Q: What does r²SCAN give for BaSiF6 (barium hexafluorosilicate) in R-3m, no. 166?
A: The barium 5p occupation number per atom is 6.0, the normalized first moment of the occupied Ba 5p projected density of states about the VBM is -8.92 eV, the silicon 3p occupation number per atom is 0.6, the normalized first moment of the occupied Si 3p projected density of states about the VBM is -4.08 eV, the fluorine 2p occupation number per atom is 5.7 and the normalized first moment of the occupied F 2p projected density of states about the VBM is -2.00 eV.